GeO2 in Pna21, at 300 K by r²SCAN → frequency below which heat is carried (50%) 58 cm-1, frequency below which heat is carried (90%) 178 cm-1
Na2Si3P3 in C2/m, no. 12 by r²SCAN → electron mass (along b) 0.44 m_e, electron mass (at 10° from [101]) 2.0 m_e, electron mass (at 15° from [10−1]) 3.8 m_e
amorphous Si0.7Zr0.3O2 on Si by r²SCAN with hybrid band edges (remark: a learned potential made the glass; this method failed its lab check) → electron barrier 2.273 eV, hole barrier 4.801 eV
KOH in P21/c by GGA-PBEsol → formation energy -1.39 eV per atom; vs lab value: KOH (P21/m): formation enthalpy = -425.85 kJ/mol (298 K)
Mg2Zr5O12 in P-1, (10-4) surface by r²SCAN → surface energy 1.15 J/m²
ordered Zr0.375Ti0.625N in R-3m, no. 166 by r²SCAN → density of states within about 0.4 eV of the Fermi level 0.387 states/eV per atom
MnIr5Sn6 in P-31m, middle pair by LDA → density of states within about 0.4 eV of the Fermi level 0.520 states/eV per atom, spin polarisation near the Fermi level -11.44 %, net spin moment of the cell 6.037 μB, largest spin moment on one atom 3.125 μB
SrZnOTe in P63mc, holes by r²SCAN with spin–orbit coupling → Seebeck coefficient at 300 K (doping 1e+18 per cm³) 428 μV/K, Seebeck coefficient at 300 K (doping 1e+19 per cm³) 238 μV/K, Seebeck coefficient at 300 K (doping 1e+20 per cm³) 88 μV/K, Seebeck coefficient at 300 K (doping 1e+21 per cm³) 20 μV/K
Sc2CoPt in P4/mmm, no. 123 by r²SCAN with spin–orbit coupling → orbital moments (spins along c, Sc) -0.002 μB, orbital moments (spins along c, Co) 0.045 μB, orbital moments (spins along c, Pt) 0.005 μB, orbital moments (spins along a, Co) 0.046 μB, orbital moments (spins along a, Pt) 0.022 μB
HfVSb in I4/mmm, no. 139 by r²SCAN → electrons per atom (filled shells, Hf 5d) 3.3, band centre from the Fermi level (filled shells, Hf 5d) -2.50 eV, electrons per atom (filled shells, V 3d) 4.0, band centre from the Fermi level (filled shells, V 3d) -1.64 eV, electrons per atom (filled shells, Sb 5s) 1.4, band centre from the Fermi level (filled shells, Sb 5s) -10.89 eV
LaIr3 in R-3m, no. 166 by revPBE+D3 → volume 18.1 Å³ per atom
zinc-blende indium(III) phosphide in F-43m, no. 216, Fe in an interstitial position (Fe_i) by the study of a defect (r²SCAN, against HSE06's band edges) → defect's formation energy in mid-gap, under the growth that favours it 1.92 eV, interstitial's formation energy in mid-gap, from its element 1.78 eV
RbYBe2Cl8 in R-3, no. 148 by r²SCAN+rVV10 → calculated least direct gap 4.38 eV
La2YAg2 in P4/mbm, no. 127 by r²SCAN → width of hyperbolic range 0.00 eV, mean interband ε2 from 800 to 2500 nm 48
ordered BiSeI0.25Br0.5Cl0.25 in Cm, no. 8 by r²SCAN+D3(BJ) → calculated band gap 1.53 eV
Na2Cu2TiSe4 in C2/m, no. 12 by HSE → calculated band gap 0.00 eV
HfGa2-type TiAl2, (116) surface plane, TiAl2 termination above TiAl2 by r²SCAN → work function 4.49 eV
Tl2UNpS6 in P21/c, no. 14 by r²SCAN+rVV10 → magnetisation 0.13 T
tetradymite-type Sb2Te2Se in R-3m, electrons by HSE06 with spin–orbit coupling → highest power factor over relaxation time (with a coefficient of at least 100 microvolt per K, 300 K) 1.2 ×10¹⁰ W/(m K² s)
Hf3Au2Zn4 in C2/m, no. 12 by r²SCAN → colour CIELAB (L*) 80, colour CIELAB (a*) -1, colour CIELAB (b*) 6, colour CIELAB (C*) 6
Pb3HfO8 in P2/c, no. 13 by HSE → calculated least direct gap 1.83 eV, calculated band gap with spin-orbit coupling 1.80 eV, density 9.75 g/cm³, energy above competing phases 28 meV/atom
TiAgIn in P63/mmc, no. 194, (11-20) surface plane, 4.6 Å thin film by r²SCAN+D3(BJ) → calculated band gap 0.00 eV
TiRhIr2Al4 in R-3m, no. 166, 193Ir nuclear gamma resonance (NGR) spectrum by r²SCAN → isomer shift against Ir metal (Ir) 0.16 mm/s
W(110) on ZrO2(−111) (baddeleyite structure) by r²SCAN+rVV10 with HSE06 band edges → electron barrier 1.49 eV